Simulation summary

## orthorhombic LaScO3(001) on top of cubic InP(110)
r²SCAN+rVV10 with HSE06 band edges results
valence offset (film less substrate): -2.43 eV
conduction offset (film less substrate): 2.03 eV

## orthorhombic iron pernitride(010) surface in #58, N-terminated, with Fe beneath
r2SCAN meta-GGA results
outer atoms move out from slab middle (N): -0.57 Å

## monoclinic Pb2CrO4(TeO3) in #14
r2SCAN meta-GGA results
calculated least direct gap with spin-orbit coupling: 2.41 eV

## monoclinic In4Al2NSbAs4 in #6, uniaxial strain ε = +1% along [100]
r2SCAN meta-GGA results
longest distance from N to its first shell of neighbours: 2.336 Å
mean transverse strain: -0.273 %

## rhombohedral InSbSe2 in #160
DFT-LDA results
formation energy: -0.29 eV/atom

## Zr4CN3 in P4/mmm, B substituting for C, 1 in 4
r2SCAN meta-GGA results
substitution energy: 0.92 eV

## rhombohedral Ta2NiAl3 in #166
r2SCAN meta-GGA results
plasma frequency: 3.53 eV
rms Fermi velocity: 3.82 ×10⁵ m/s
resistivity times mean free path: 16.1 ×10⁻¹⁶ Ω m²
lowest plasma frequency: 3.39 eV
highest plasma frequency: 3.79 eV
resistivity times mean free path along best axis: 15.0 ×10⁻¹⁶ Ω m²

## trigonal Mg2CdSeS2 in #156
r²SCAN+rVV10 results
volume: 19.3 Å³/atom

## orthorhombic LaPdAg in #62
r2SCAN meta-GGA results
field gradient Vzz (La): -4.49 ×10²¹ V/m²
field gradient's asymmetry (La): 0.61
quadrupole coupling size (La): 22.3 MHz
highest NQR line (La): 4.60 MHz
field gradient Vzz (Pd): -11.5 ×10²¹ V/m²
field gradient's asymmetry (Pd): 0.83

## monoclinic Ca2Pt2InSn3 in #8
r2SCAN meta-GGA results
reflectance (450 nm): 54 %
reflectance (550 nm): 52 %
reflectance (633 nm): 52 %
reflectance (650 nm): 51 %

## tetragonal TaNb2WGa2 in #99, superlattice period 1 + 1
HSE06 hybrid DFT results
calculated band gap: 0.00 eV

## monoclinic CaCu3Ga2Ru2O12 in #12
r2SCAN meta-GGA results
electron mass (along a): 0.21 m_e
electron mass (along b): 1.8 m_e
electron mass (normal to the ab plane): 21 m_e

## Sc6PdSn2 in P-62m
r2SCAN meta-GGA results
elastic constant (C11): 132 GPa
elastic constant (C12): 43.7 GPa
elastic constant (C13): 66.8 GPa
elastic constant (C33): 82.6 GPa
elastic constant (C44): 51.4 GPa

## orthorhombic CmP3O9 in #20
r2SCAN meta-GGA results
volume: 13.4 Å³/atom

## orthorhombic Ca2LaRhPt2Pb3 in #38
r2SCAN meta-GGA results
reflectance (450 nm): 48 %
reflectance (550 nm): 51 %
reflectance (633 nm): 53 %
reflectance (650 nm): 53 %

## monoclinic SnTeSe in #12
r²SCAN+rVV10 results
volume: 29.6 Å³/atom